Simulation summary

Within r2SCAN, CaZr(BO3)2 (space group R-3) is found to have a bulk modulus of 123 GPa. Within r²SCAN+rVV10, Ba₃Bi₃Pt₂ (space group Cmcm) is found to have a mean atomic volume of 31.1 Å³/atom. Within r2SCAN, Au₆Hf₂Zn (space group C2/m) is found to have a distance between the nearest gold and zinc atoms of 2.80 Å and a distance between the nearest hafnium and gold atoms of 2.83 Å. Li₆O₆Os (space group R-3) was studied in r2SCAN, where its net magnetization equals 0.00 μB/atom. Br₂ClCu₂HgI (space group P1) was studied in r2SCAN, where its average electron effective mass equals 0.25 m_e. Co₂IrO₉Sr₃ (space group C2) was studied in r2SCAN, where its antiferromagnetic transition temperature equals 304 K and its molecular-field ordering temperature equals 617 K. Within r2SCAN, Bi₆O₁₂W (space group R-3) is found to have a heat of formation of -1.54 eV atom⁻¹. Within r²SCAN+rVV10, NbSiTe (space group P4/nmm) is found to have an average QTAIM atomic volume of Nb of 14.9 Å3, an average QTAIM atomic volume of Si of 15.8 Å3 and an average QTAIM atomic volume of Te of 32.4 Å3. Within r²SCAN+U+rVV10, B₂F₈Fe (space group C2/m) is found to have a C46 of -5.4 GPa. Within vdW-DF3-opt2, I₂La₂Po (space group P-3m1) is found to have a mean atomic volume of 39.0 Å³/atom. AlBi₄InSr₂ (space group P4/mmm) (superlattice with 1/1 periodicity) was studied in PET-MAD-S 1.6 (machine-learned potential), where its bulk modulus equals 38 GPa. Li₇O₈RbSi₂ (space group C2/m) was studied in r2SCAN, where its heat of formation equals -2.52 eV atom⁻¹. Within r²SCAN, with independent particles, Pd₁₂V (space group Im-3) is found to have a k_film(248 nm) of 2.23 and an index of refraction of the film at 248 nm of 1.25. ClI₄Np (space group I4/m) was studied in r²SCAN+rVV10, where its net magnetization equals 0.00 μB/atom. Within HSE03, CrPt₅ (space group Pm) (+1.2% axial strain in the [010] direction) is found to have an average DOS within approximately ±0.4 eV of the Fermi level of 0.653 states/eV per atom, a largest local spin magnetic moment μ_spin of 3.472 μ_B, a total energy per atom referenced to zero strain of 2.392 meV/atom and an axial stress under uniaxial loading (tensile positive) of 4.098 GPa. Within r2SCAN, the BaBi₂O₆(0001) surface (space group P-31m) (terminated by a half-occupied layer of Ba, with 3 O beneath) is found to have a height of occupied surface states above the valence-band maximum (VBM) of 0.13 eV and a direction-averaged surface stress (tensile positive) of -0.8 N/m. Br₄GaHg (space group P-1) (at 4.5 gigapascals) was studied in rVV10, where its lowest ω_opt(Γ) (< 0 if imaginary) equals 24.86 cm^-1. Cr2PtN (space group Pmmn) was studied in r2SCAN, where its highest spin moment in any atom-centred sphere equals 2.41 μ_B. Ag₄FSe (space group P2₁/m) was studied in r2SCAN, where its ρλ figure of merit along the worst transport axis equals 77.3 ×10⁻¹⁶ Ω m². Within r²SCAN+rVV10, H₁₁N₁₉Si₇₀ glass (ρ = 2.304 g/cm³) (remark: a learned potential made the glass; this method failed its lab check; its conductivities tend to be low) is found to have a harmonic (Allen-Feldman) thermal conductivity at 100 K of 0.394 W/m-K, a harmonic (Allen-Feldman) thermal conductivity at 150 K of 0.536 W/m-K, a harmonic (Allen-Feldman) thermal conductivity at 200 K of 0.621 W/m-K, a harmonic (Allen-Feldman) thermal conductivity at 250 K of 0.673 W/m-K, a harmonic (Allen-Feldman) thermal conductivity at 400 K of 0.745 W/m-K and a harmonic (Allen-Feldman) thermal conductivity at 500 K of 0.766 W/m-K. Br₂Pb₂Te (space group R-3m) was studied in rVV10, where its bulk modulus equals 24 GPa. Within r²SCAN with HSE06 band edges, Co substituting for Zn (Co_Zn) in As₂CaZn₂ (space group P-3m1) (at the chemical potential limit most favorable to the defect) is found to have a defect formation energy at the valence band maximum (q = 0) of 0.37 eV, a defect formation energy at the valence band maximum (q = -1) of 0.88 eV, a defect formation energy at the valence band maximum (q = -2) of 2.50 eV and a defect formation energy at the valence band maximum (q = -3) of 4.41 eV. Co₃Pt₃Ti₂ (space group Pmmm) was studied in r2SCAN, where its magnetisation μ0M equals 0.29 T and its spin polarisation P(EF) equals -81 %. Within HSE06, AuNiPtTa (space group I-4m2) (in the TaIrPtNi lattice) is found to have an average DOS within approximately ±0.2 eV of the Fermi level of 0.570 states/eV per atom and a largest local spin magnetic moment μ_spin of 0.064 μ_B. C₂₀H₁₀ClN₅OS (space group P-1) was studied in r²SCAN+rVV10, where its computed Eg (direct) equals 2.54 eV. Si substituting for Ga (Si_Ga) in GaIn₃P₄ (space group P-43m) was studied in r²SCAN with HSE06 band edges, where its charge-state transition level (1+/0) referenced to the VBM equals 1.56 eV and its charge-state transition level (1+/0) under the CBM equals 0.01 eV. Within DD-RSH-CAM, CClO₂Pb (space group C2/m) is found to have a computed maximum gap around the Fermi energy of 5.633 eV and a computed energy gap between occupied and unoccupied states of 5.633 eV. Within HSE06+SOC, CaCdSn (space group P-62m) is found to have an a-axis electrical conductivity per relaxation time σ/τ of the undoped material at room temperature of 30 ×10¹⁸ per Ω m s, an a-axis electrical conductivity per relaxation time σ/τ of the undoped material at 600 K of 32 ×10¹⁸ per Ω m s, an a-axis electrical conductivity per relaxation time σ/τ of the undoped material at 900 K of 37 ×10¹⁸ per Ω m s, a conductivity-to-relaxation-time ratio (undoped, c direction, 300 K) of 24 ×10¹⁸ per Ω m s, a conductivity-to-relaxation-time ratio (undoped, c direction, 600 K) of 27 ×10¹⁸ per Ω m s and a conductivity-to-relaxation-time ratio (undoped, c direction, 900 K) of 33 ×10¹⁸ per Ω m s. GaRbTe₂ (space group I4/mcm) was studied in BEEF-vdW, where its average electron effective mass equals 0.34 m_e. CoGa₂Rh (space group Fm-3m) was studied in r²SCAN+SOC, where its MAE/V equals -0.53 MJ/m³ and its magnetocrystalline energy equals -0.17 meV per magnetic atom. Al₃Ir (space group Pm-3n) was studied in WC, where its average DOS within approximately ±0.2 eV of the Fermi level equals 0.180 states/eV per atom. Within MEAM (force field), Co₂Cu₅ (space group R-3m) is found to have a lowest ω_opt(Γ) (< 0 if imaginary) of 48.74 cm^-1.